Within r2SCAN with HSE06 band edges, Li on the Zn site (Li(Zn)) in ordered ZnSe0.25S0.75 (space group #215) (in the growth that favours it most) (remark: further charges may be stable) is found to have a formation energy with Fermi level at valence band top (charge +1) of 1.30 eV, a formation energy with Fermi level at valence band top (charge 0) of 1.14 eV and a formation energy with Fermi level at valence band top (charge -1) of 1.50 eV. O on Cl's site in Tm4O4(BO3)Cl (space group P21/c) was studied in r2SCAN with HSE06 band edges, where its emission width at 300 K (electron capture at charge 0) equals 0.79 eV. Within r2SCAN meta-GGA, MoMn4Ru3 (space group #187) (remark: the magnetic order is undecided) is found to have a net magnetic moment of 0.01 μB/atom. ZrAu2Zn6 (space group #12) was studied in r2SCAN meta-GGA, where its bulk modulus equals 101 GPa.